DFT results

r²SCAN+rVV10 gives cubic CdTe(110) deposited on cubic BaSe(100), lattice match 2 a work of separation of 0.293 J/m², a shortest distance across of 2.72 Å and an interface dipole of 0.915 eV.

r²SCAN+rVV10 predicts that hexagonal GaS(0001) deposited on hexagonal MoSe2(0001) has a work of separation of 0.249 J/m², a shortest distance across of 3.54 Å and an interface dipole of -0.0343 eV.

r²SCAN+rVV10 gives Pm-3m MgPd(110) on Fm-3m ScB12(110) a work of separation of 2.84 J/m², a shortest distance across of 2.17 Å and a contact potential of -0.95 eV.

r²SCAN+rVV10 gives cubic Li2Te(111) deposited on cubic CdTe(111)B, lattice match 2 a work of separation of 0.708 J/m², a shortest distance across of 2.70 Å and an interface dipole of -1.26 eV.

r²SCAN+rVV10 gives R-3c AlF3(01-12) on Pbca HfO2(001) a work of separation of 0.99 J/m², a shortest distance across of 1.88 Å and an interface dipole of 1.11 eV.

r²SCAN+rVV10 predicts that tetragonal FeF2(101) deposited on TiO2(100) (P42/mnm) has a work of separation of 1.71 J/m², a shortest distance across of 1.94 Å and an interface dipole of -1.22 eV.

r²SCAN+rVV10 predicts that Pnma Ir3Si4(100) on Cmcm CaSO4(001) (remark: this method failed a lab check: work of separation) has a work of separation of 0.67 J/m².

r²SCAN+rVV10 gives α-MoB(001) deposited on orthorhombic AlGaN2(010) [wurtzite (10-10)] (remark: this method failed a lab check: work of separation) a work of separation of 2.09 J/m².

r²SCAN+rVV10 predicts that BaO-terminated BaZrO3(001) with a Pt(001) overlayer (remark: this method failed a lab check: a work of adhesion's change between two substrates) has a work of separation of 1.35 J/m², a work of adhesion (at most twice the metal's surface energy) of 1.35 J/m² and a contact angle of 117 degrees.

r²SCAN+rVV10 gives cubic CaS(100) deposited on orthorhombic YCuS2(100) a work of separation of 0.616 J/m², a shortest distance across of 2.65 Å and an interface dipole of -1.49 eV.

r²SCAN+rVV10 predicts that tetragonal InGaAs2(100) [zincblende (110)] deposited on trigonal CaMg2Sb2(0001) has a work of separation of 0.78 J/m², a shortest distance across of 2.56 Å and an interface dipole of 0.86 eV.

r²SCAN+rVV10 predicts that orthorhombic PtSi(101) deposited on α-GaGeTe(0001) (remark: this method failed a lab check: work of separation) has a work of separation of 0.583 J/m².

r²SCAN+rVV10 gives cubic ScPt(111) deposited on rhombohedral Cs2O(0001) (remark: this method failed a lab check: work of separation) a work of separation of 0.548 J/m².

r²SCAN+rVV10 gives cubic ZrIr3(100) deposited on orthorhombic V2B3(010) a work of separation of 5.54 J/m², a shortest distance across of 2.31 Å and a contact potential of 0.97 eV.

r²SCAN+rVV10 predicts that hexagonal CdSe(10-10) deposited on monoclinic LaVO4(001), lattice match 2 has a work of separation of 0.452 J/m², a shortest distance across of 2.37 Å and an interface dipole of 0.599 eV.

r²SCAN+rVV10 gives P6/mmm TiB2(10-11) on Pm-3n Nb3Sn(110) a work of separation of 4.58 J/m², a shortest distance across of 2.26 Å and a contact potential of 0.90 eV.

r²SCAN+rVV10 predicts that hexagonal TaS2(0001) deposited on hexagonal NbB2(0001), lattice match 3 has a work of separation of 2.98 J/m², a shortest distance across of 2.44 Å and a contact potential of 1.43 eV.

r²SCAN+rVV10 predicts that bcc Li(100) deposited on tetragonal Ta2Se(001) has a work of separation of 0.812 J/m², a shortest distance across of 2.51 Å and a contact potential of -0.654 eV.

r²SCAN+rVV10 gives WC-type ZrTe(10-10) deposited on rock-salt MgO(100) (remark: this method failed a lab check: work of separation) a work of separation of 0.34 J/m².

r²SCAN+rVV10 gives F-43m InAs(100) on P4/nmm LaOF(100) a work of separation of 0.92 J/m², a shortest distance across of 2.15 Å and an interface dipole of 2.07 eV.

r²SCAN+rVV10 gives fcc Au(100) deposited on cubic MgS(100) (remark: this method failed a lab check: work of separation) a work of separation of 0.840 J/m².

r²SCAN+rVV10 gives cubic MgSe(100) deposited on cubic GaN(100), lattice match 2 a work of separation of 2.09 J/m², a shortest distance across of 2.03 Å and an interface dipole of 0.824 eV.

r²SCAN+rVV10 predicts that hexagonal WSe2(0001) deposited on tetragonal GeO2(100) has a work of separation of 0.323 J/m², a shortest distance across of 3.19 Å and an interface dipole of -0.555 eV.

r²SCAN+rVV10 gives bilayer GaSe (remark: this method failed a lab check: work of separation) a work of separation of 0.238 J/m².

r²SCAN+rVV10 predicts that tetragonal Cs2HgO2(110) deposited on cubic ZnSe(110) has a work of separation of 0.48 J/m², a shortest distance across of 1.96 Å and an interface dipole of -2.47 eV.

r²SCAN+rVV10 gives tetragonal InGaSb2(100) [zincblende (110)] deposited on rhombohedral CaCN2(01-12) a work of separation of 0.371 J/m², a shortest distance across of 2.34 Å and an interface dipole of 0.986 eV.

r²SCAN+rVV10 predicts that tetragonal MoO2(100) deposited on rhombohedral La4Ti3O12(0001) (remark: this method failed a lab check: work of separation) has a work of separation of 0.57 J/m².

r²SCAN+rVV10 gives B2 PrMg(110) deposited on cubic SrTiO3(110), lattice match 3 (remark: this method failed a lab check: work of separation) a work of separation of 2.12 J/m².

r²SCAN+rVV10 gives cubic TiN(100) deposited on trirutile ZnSb2O6(100) (remark: this method failed a lab check: work of separation) a work of separation of 2.62 J/m².

r²SCAN+rVV10 predicts that orthorhombic YSi(111) deposited on orthorhombic Ag2SO4(011) (remark: this method failed a lab check: work of separation) has a work of separation of 1.86 J/m².

r²SCAN+rVV10 gives trigonal Ag2F(01-11) deposited on orthorhombic Ba2ZnSb2(110) (remark: this method failed a lab check: work of separation) a work of separation of 1.34 J/m².